Simulation summary

We ran r²SCAN on the (001) face of Y₅Ge₄ (space group Cmce) (terminated by 2 Y over Ge) and found that its displacement of surface yttrium atoms away from the middle of the slab is -0.23 Å.

We ran r²SCAN on TiVB₂ (space group C2/m) (superlattice with 4/4 periodicity) and found that its mean atomic volume is 10 Å³ per atom.

When Sr₃Ni₆As₄P₂ (space group Immm) is calculated with r²SCAN, the volume-normalised absorption cross-section of a small spherical particle in water over 400–700 nm is 27 μm²/μm³ and the volume-normalised absorption cross-section of a small spherical particle in water over 700–1350 nm is 8.1 μm²/μm³.

We ran r²SCAN on NbVW₄ (space group P4/mmm) and found that its elastic tensor component C11 is 476 GPa, its elastic tensor component C12 is 171 GPa, its elastic tensor component C13 is 176 GPa, its elastic tensor component C33 is 464 GPa, its elastic tensor component C44 is 102 GPa and its elastic tensor component C66 is 106 GPa.

We ran r²SCAN on Ni2AuSn4 (space group R-3m) and found that its Ni root mean square displacement (1D RMSD) at 0 K is 0.044 Å, its Au root mean square displacement (1D RMSD) at 0 K is 0.035 Å and its Sn root mean square displacement (1D RMSD) at 0 K is 0.037 Å.

We ran PBEsol on TiWAl (space group P6₃/mmc) and found that its lowest optical-branch frequency at the BZ center (negative for an imaginary mode) is 27.25 cm^-1.

When TiNb₂Se₆ (space group C2/m) is calculated with r2SCAN+rVV10, the elastic tensor component C44 is 40.5 GPa, the elastic tensor component C55 is 27.1 GPa, the elastic tensor component C66 is 26.8 GPa, the elastic tensor component C15 is 3.6 GPa, the elastic tensor component C25 is 10.3 GPa and the elastic tensor component C35 is 27.5 GPa.

When CaHf₂Pd₉ (space group P4/mmm) is calculated with r²SCAN, the DOS(E_F) is 0.25 per eV per atom.

When beta-tungsten monoboride (space group Cmcm) is calculated with PBEsol + spin-orbit coupling, the electron-phonon resistivity at 300 K is 14 μΩ cm. In experiments on it, the resistivity is 25 μΩ cm (β, orthorhombic Bf CrB-type).

When B vacancy in YMoB4 (space group Pbam) (site 4h at 0.21 0.81 0.5) is calculated with r2SCAN with HSE06 band edges, the E_ZPL (hole capture, initial charge 0) is 0.29 eV, the relaxation energy for hole capture in charge state 0 is 0.11 eV, the average phonon energy for hole capture in charge state 0 is 48 meV, the HR factor S, lower limit (h⁺ capture, charge state 0) is 2.3 and the classical barrier for nonradiative hole capture in charge state 0 is 0.07 eV.

When Ca₂PdIn₆ (space group P3̄m1) is calculated with r²SCAN, the K_0 is 54 GPa.

We ran HSE06 on YCrIrO₆ (space group P3̄1c) and found that its ε_inf is 7.28, its refractive index is 2.70, its n_max − n_min is 0.559, its sub-bandgap reflectance is 0.211 and its electronic polarisability is 17.5 Å³ per formula unit.

When Ti₄V₂Si₃C₃ (space group C2/c) is calculated with r²SCAN, the DOS(E_F) is 0.43 per eV per atom.

We ran r²SCAN on CaZn₄ (space group I4/mmm) and found that its plasma frequency along the a axis is 7.5 eV and its c-axis plasma frequency is 7.0 eV.

We ran MACE-MPA-0 (machine-learned potential) on La₂TbAg (space group Imm2) (remark: not the ground state) and found that its relative energy vs. the I4/mmm polymorph is 17.74 meV/atom.

When YZnSn₂ (space group P4/nmm) is calculated with vdW-DF2, the N(E) within ~0.2 eV of E_F is 0.416 states/eV per atom.